[EAM (force field)] Fe-Pd compound Fe2Pd (space group #227): unit cell volume = 307.9 Å³, number of formula units Z = 8
[PBE+D3(BJ)] Ba2N (space group R-3m): unit cell volume (hexagonal axes, 9 atoms) = 302.7 Å³
[DFT (r2SCAN)] huntite-type terbium gallium borate: unit cell volume (hexagonal axes, Z = 3) = 576.0 Å³, volume per atom = 9.600 Å³
[DFT-PBE] PdMg (space group R-3m): unit cell volume (hexagonal axes) = 103.3 Å³, number of formula units Z = 3
[r²SCAN+D3(BJ)] ordered Mo0.75W0.25S3 (space group #75): unit cell volume = 378.0 Å³, number of atoms in the cell = 16
[DFT (r2SCAN)] strontium silver fluoride Sr2AgF6 (space group #2): unit cell volume (9 atoms) = 139.9 Å³
[SevenNet-0 (machine-learned potential)] La-Fe-Ru-Co compound La3Fe2RuCo6 (space group #12): unit cell volume = 429.9 Å³, number of atoms in the cell = 24
[PET-OMAD-S (machine-learned potential)] zinc monoxide (space group #62): unit cell volume (Z = 8) = 193.5 Å³
[B3LYP] Cs2SrCdAs2 (space group P-4m2): unit cell volume = 230.3 Å³, number of atoms in the cell = 6, volume per atom = 38.39 Å³
[hybrid DFT (HSE06)] LISe (space group #115): unit cell volume (Z = 1) = 104.4 Å³
[EAM (force field)] Pd-Al compound PdAl2 (space group #225): unit cell volume = 221.5 Å³, number of formula units Z = 4
[DFT (LDA)] K2NiAs2 (space group Cmcm): unit cell volume = 485.0 Å³, number of formula units Z = 4
[DFT-PBE] L12 ScIr3 (space group Pm-3m): unit cell volume = 61.39 Å³, number of atoms in the cell = 4, volume per atom = 15.35 Å³
[DFT (r2SCAN)] ordered Hf0.5Ti0.5NbO4 (space group #44): unit cell volume = 280.6 Å³, number of atoms in the cell = 24
[DFT (r2SCAN)] SnMoS4 (space group I41md): unit cell volume = 518.0 Å³, number of formula units Z = 4
[DFT-PBEsol] Ba-Au-Zn-In compound BaAuZnIn (space group #160): unit cell volume (hexagonal axes, 12 atoms) = 322.3 Å³
[SOGGA] Nb-Au compound Nb4Au3 (space group #191): unit cell volume = 120.6 Å³, number of atoms in the cell = 7, volume per atom = 17.23 Å³
[DFT (r2SCAN)] Ba2SnB2O6 (space group #12): unit cell volume (Z = 2) = 322.3 Å³
[DFT-PBEsol] ordered Hf0.5Ti0.5O2 (space group #12): unit cell volume (24 atoms) = 304.8 Å³
[DFT (r2SCAN)] GaIn4P4As (space group #44): unit cell volume = 502.2 Å³, number of formula units Z = 2, volume per atom = 25.11 Å³
[r²SCAN+U] samarium manganese molybdenum oxide Sm2MnMoO6 (space group #14): unit cell volume = 252.2 Å³, number of atoms in the cell = 20
[PBE+D3] barium lithium hydride (space group #221): unit cell volume (Z = 1) = 62.41 Å³
[DFT (r2SCAN)] Zr-V-Ru compound Zr2V3Ru (space group #194): unit cell volume = 197.9 Å³, number of atoms in the cell = 12, volume per atom = 16.49 Å³
[DFT (r2SCAN)] lithium terbium molybdenum oxide LiTbMo2O8 (space group #82): unit cell volume = 293.3 Å³, number of atoms in the cell = 24, volume per atom = 12.22 Å³
[r²SCAN+rVV10] InRb2Ge4As7 (space group #8): unit cell volume (Z = 2) = 772.2 Å³, volume per atom = 27.58 Å³
[DFT (r2SCAN)] lead nickel indium oxide PbNi2InO6 (space group #146): unit cell volume (hexagonal axes, 30 atoms) = 332.4 Å³, volume per atom = 11.08 Å³
[DFT (r2SCAN)] YSnSi (space group Cmcm): unit cell volume (12 atoms) = 279.5 Å³
[hybrid DFT (HSE06)] Cr-Ni compound CrNi5 (space group #65) (remark: doubtful): unit cell volume (Z = 2) = 141.3 Å³
[DFT (r2SCAN)] Zn3GaN3 (space group Pca21): unit cell volume (Z = 4) = 350.8 Å³
[r²SCAN+rVV10] bismuth(III) chloride (space group #62): unit cell volume = 415.7 Å³, number of formula units Z = 4, volume per atom = 25.98 Å³
[DFT-PBEsol] thorium silicide Th3Si2 (space group #127): unit cell volume (10 atoms) = 247.1 Å³, volume per atom = 24.71 Å³
[DFT-PBEsol] C16N8H48BrCl3 (space group #1) (remark: doubtful: the cell isn't fully relaxed): unit cell volume = 658.6 Å³, number of formula units Z = 1